Calculated properties

At the r2SCAN+U+rVV10 level, C₁₀H₂₂CoN₄O₁₆P₄ (P1̄, No. 2) shows a net spin moment of 0.1 μ_B/atom.
At the r2SCAN0 level, Sr₄Ca₁₁CdO₁₆ (strontium calcium cadmium oxide) (I4/mmm, No. 139) shows a net spin moment of 0.0 μ_B/atom.